First-principles data

Task: estimate the DFT-HSE06 result for HgPtS₂ (space group C2/m).
Answer: volume of the unit cell (8 atoms) 191.0 Å³

Q: What does DFT-r2SCAN give for Li₂BeC (space group P6₃/mmc)?
A: The unit cell volume (8 atoms) is 66.48 Å³.

Q: What does DFT (LDA) give for Ca₂MgS₃ (space group P3̄m1)?
A: The unit cell volume is 122.0 Å³ and the number of atoms in the cell is 6.

Q: What does DFT-r2SCAN give for In4SbPBi2 (space group I-4)?
A: The cell volume is 545.0 Å³ and the number of atoms in the cell is 16.

Q: What does DFT-r2SCAN give for NaPb (space group R3̄m)?
A: The volume of the unit cell (hexagonal axes) is 173.3 Å³, the number of formula units Z is 3 and the volume per atom is 28.88 Å³.

Task: estimate the DFT-r2SCAN result for Si₃O₄F₄ (space group I4̄2d).
Answer: cell volume (Z = 8) 4240 Å³ and volume per atom 48.18 Å³

Q: What does r²SCAN+U give for LuNiO3 (space group P21/c)?
A: The unit cell volume is 205.6 Å³ and the number of atoms in the cell is 20.

Q: What does DFT-r2SCAN give for In₃Al₂N₃As₂ (space group R3m)?
A: The cell volume (hexagonal axes) is 539.3 Å³ and the number of atoms in the cell is 30.

Task: estimate the DFT-HSE06 result for KSc₂NbO₆ (space group R3).
Answer: unit cell volume (hexagonal axes, 30 atoms) 384.9 Å³ and volume per atom 12.83 Å³

Q: What does DFT-PBEsol give for Th₂AsP (space group P4/mmm)?
A: The volume of the conventional unit cell (4 atoms) is 89.99 Å³.

Task: estimate the r²SCAN+rVV10 result for MoHf₂S₆ (space group R3̄).
Answer: unit-cell volume (hexagonal axes, 27 atoms) 569.0 Å³ and volume per atom 21.08 Å³

Q: What does DFT-PBEsol give for Al4SbSe3 (space group I4/mmm)?
A: The unit cell volume is 327.8 Å³, the number of formula units Z is 2 and the volume per atom is 20.49 Å³.